{"compound": "hafnium tantalum nitride HfTaN3", "space_group": "Pnma, #62", "method": "r2SCAN meta-GGA", "EFG V_zz (Hf) [×10²¹ V/m²]": -24.8, "electric field gradient asymmetry η at the hafnium nucleus": 0.46, "Hf quadrupolar coupling magnitude [MHz]": 2018, "highest zero-field quadrupole resonance frequency of the Hf nuclei [MHz]": 423, "EFG V_zz (Ta) [×10²¹ V/m²]": -21.9, "electric field gradient asymmetry η at the tantalum nucleus": 0.99}
{"compound": "Ti3GaC", "space_group": "P2/m", "method": "r2SCAN meta-GGA", "EFG V_zz (Ga) [×10²¹ V/m²]": 9.00, "electric field gradient asymmetry η at the gallium nucleus": 0.04, "Ga quadrupolar coupling magnitude [MHz]": 37.2, "highest zero-field quadrupole resonance frequency of the Ga nuclei [MHz]": 18.6, "EFG V_zz (C) [×10²¹ V/m²]": -0.34, "electric field gradient asymmetry η at the carbon nucleus": 0.73}